First-principles data

Pd3Tl3S2 [P-3m1] by r²SCAN → magnetic moment per formula unit 0.00 μB
CrNb2Mo2O14 [Cm] by r2SCAN+rVV10 → net magnetic moment 0.00 μB/formula unit